compound & symmetry & functional & conventional cell volume (20 atoms) [Å³] \\
\hline
FeVMn₄Ge₂N₂ & I422 & PET-OMat-S (machine-learned potential) & 222.4 \\